Simulation summary

When Ni7Ge (P-6m2) is calculated with DFT-r2SCAN, the total magnetic moment per atom is 0.5 μB/atom.
When the Co-Ag-Fe compound Co<sub>4</sub>AgFe (Pmm2) is calculated with LAK, the total magnetic moment per atom is 1.7 μB/atom.
When Zn<sub>16</sub>Ti<sub>7</sub>SnO<sub>32</sub> (zinc titanium tin oxide) (C2/m) is calculated with r2SCANh, the total magnetic moment per atom is 0.0 μB/atom.
When AgGeSbO5 (Pna21) is calculated with DFT-r2SCAN, the total magnetic moment per atom is 0.0 μB/atom.
When WCrFeAl (F-43m) is calculated with DFT-r2SCAN, the total magnetic moment per atom is 0.3 μB/atom.
We ran r2SCAN+U on Ni<sub>3</sub>PtO<sub>8</sub>B<sub>2</sub> (C2/m) and found that its total magnetic moment per atom is 0.0 μB/atom.
We ran DFT-r2SCAN on the Y-Zr-Fe compound YZrFe<sub>4</sub> (F-43m) and found that its total magnetic moment per atom is 1.2 μB/atom.
When the Mn-Fe-Au-Ga compound MnFeAu<sub>4</sub>Ga<sub>2</sub> (P4/mmm) (on the lattice of MnFePt4Ga2) is calculated with DFT-PBEsol, the total magnetic moment per atom is 0.8 μB/atom.
When Ti5Ge3 (P63/mcm) is calculated with r2SCAN+rVV10, the total magnetic moment per atom is 0.0 μB/atom.
We ran DFT-r2SCAN on Rb<sub>2</sub>La<sub>2</sub>PuO<sub>6</sub> (rubidium lanthanum plutonium oxide) (C2/m) and found that its total magnetic moment per atom is 0.4 μB/atom.
When Sc<sub>3</sub>ZrSb<sub>2</sub> (scandium zirconium antimonide) (P-4m2) is calculated with DFT-r2SCAN, the total magnetic moment per atom is 0.0 μB/atom.
We ran r2SCAN+rVV10 on Sr20Ag33 (Immm) and found that its total magnetic moment per atom is 0.0 μB/atom.
When Ag24Mg7SnF48 (P-1) is calculated with DFT-r2SCAN (remark: the magnetic order is undecided), the total magnetic moment per atom is 0.1 μB/atom.
We ran DFT-r2SCAN on the Hf-Ti-Rh compound HfTi<sub>2</sub>Rh (Immm) and found that its total magnetic moment per atom is 0.0 μB/atom.
We ran DFT-PBEsol on KRbTiCl<sub>5</sub> (potassium rubidium titanium chloride) (Pmm2) (2 + 2 superlattice) and found that its total magnetic moment per atom is 0.1 μB/atom.
When Hf2CoAl3 (P63/mmc) is calculated with DFT-r2SCAN, the total magnetic moment per atom is 0.3 μB/atom.
We ran DFT-r2SCAN on the Ca-La-Ni compound CaLaNi (Cmcm) and found that its total magnetic moment per atom is 0.0 μB/atom.
When Mn2V3O8 (C2/m) is calculated with r2SCAN+U, the total magnetic moment per atom is 0.0 μB/atom.
When Ba<sub>3</sub>ThS<sub>7</sub> (barium thorium sulfide) (Imm2) is calculated with r2SCAN+rVV10, the total magnetic moment per atom is 0.0 μB/atom.
We ran r2SCAN-L on Cr<sub>3</sub>MnSe<sub>8</sub> (chromium manganese selenide) (R-3m) (-4.5% biaxial strain in the (0001) plane, other dimensions held) and found that its total magnetic moment per atom is 0.8 μB/atom.
When CeUBr2Cl4 (Pm) is calculated with r2SCAN+U, the total magnetic moment per atom is 0.0 μB/atom.
When K<sub>3</sub>CaIrO<sub>6</sub> (potassium calcium iridium oxide) (R-3c) is calculated with DFT-r2SCAN, the total magnetic moment per atom is 0.2 μB/atom.
We ran DFT-r2SCAN on Sr<sub>3</sub>YFeN<sub>4</sub> (strontium yttrium iron nitride) (P-6c2) and found that its total magnetic moment per atom is 0.3 μB/atom.
We ran DFT-r2SCAN on Re3CO (P-3m1) and found that its total magnetic moment per atom is 0.0 μB/atom.